formula & space group & method & result \\
\hline
Mg2CoNiGe2 & Ibam & DFT (r2SCAN) & energy above hull 7 meV/atom; cohesive energy 3.71 eV/atom; states at Fermi level 0.44 per eV per atom; unenhanced Sommerfeld coefficient 6.24 mJ/(mol K²); density 5.56 g/cm³ \\
HfTa$_{3}$C$_{4}$ & Pm$\bar{3}$m & DFT (r2SCAN) & vibrational entropy (50 K) 12.8 J/(mol K); vibrational entropy (100 K) 49.6 J/(mol K); vibrational entropy (200 K) 114.4 J/(mol K); vibrational entropy (298 K) 168.0 J/(mol K); vibrational entropy (600 K) 285.6 J/(mol K); vibrational entropy (1000 K) 381.6 J/(mol K) \\
ZrNbRuN$_{3}$ & P6$_{3}$22 & PBEsol+DMFT & electronic heat capacity coefficient γ 8.790 mJ/(mol K²) \\
La2CoPtGa4Al8 & I4/mmm & PBEsol+DMFT & electronic heat capacity coefficient γ 12.99 mJ/(mol K²) \\
B2 ScAg & Pm-3m & DFT (r2SCAN) & vibrational entropy (50 K) 13.6 J/(mol K); vibrational entropy (100 K) 34.6 J/(mol K); vibrational entropy (200 K) 64.2 J/(mol K); vibrational entropy (298 K) 83.0 J/(mol K); vibrational entropy (600 K) 117.2 J/(mol K); vibrational entropy (1000 K) 142.6 J/(mol K) \\
L12 Mg$_{3}$In & - & DFT (r2SCAN) & energy above hull 0.0 meV/atom; cohesive energy 1.99 eV/atom; states at Fermi level 0.37 per eV per atom; unenhanced Sommerfeld coefficient 3.52 mJ/(mol K²); density 3.51 g/cm³ \\
CsCOF$_{3}$ & P2$_{1}$/c & DFT (r2SCAN) & isochoric heat capacity (50 K) 53.4 J/(mol K); isochoric heat capacity (100 K) 70.2 J/(mol K); isochoric heat capacity (200 K) 90.6 J/(mol K); isochoric heat capacity (298 K) 106.8 J/(mol K); isochoric heat capacity (600 K) 132.0 J/(mol K); isochoric heat capacity (1000 K) 142.2 J/(mol K) \\
PtIn$_{2}$ with 1/7 substitution of Pt atoms by Zn and 1/14 substitution of In atoms by Pb & - & DFT (r2SCAN) & volume change on forming from the elements -2.36 %; heat of formation -0.500 eV/atom; energy above competing phases 0.021 eV/atom \\